Within phonons at Γ and the response to a field (r2SCAN), Bi₆WO₁₂ [R3̄, No. 148] (temperature: 900, bands: hse06, carriers: electrons, doping: 19) is found to have a static permittivity, as AMSET was given it of 51.0 and a polar phonon's effective energy of 55 meV.
Zn₃BeTe₄ [I4̄2m, No. 121] was studied in r2SCAN and r2SCAN+rVV10 (remark: signs depend on the cell's orientation), where its electrons' part of the Pockels coefficient (r63) equals 2.48 pm/V and its electrons' part of the Pockels coefficient (r41) equals 2.51 pm/V.
Free carriers (electrons) in Bi₂GeO₅ [Cmc2₁, No. 36] was studied in HSE06 with spin–orbit coupling, where its highest power factor over relaxation time (300 K) equals 4.3 ×10¹⁰ W/(m K² s), its highest power factor over relaxation time (600 K) equals 12 ×10¹⁰ W/(m K² s) and its highest power factor over relaxation time (900 K) equals 18 ×10¹⁰ W/(m K² s).
Hole carriers in W₃MoTe₆Se₂ [P3m1, No. 156] was studied in HSE06 with spin–orbit coupling, where its Seebeck coefficient at 300 K (doping 1e+18 per cm³) equals 443 μV/K, its Seebeck coefficient at 300 K (doping 1e+19 per cm³) equals 250 μV/K, its Seebeck coefficient at 300 K (doping 1e+20 per cm³) equals 69 μV/K and its Seebeck coefficient at 300 K (doping 1e+21 per cm³) equals 22 μV/K.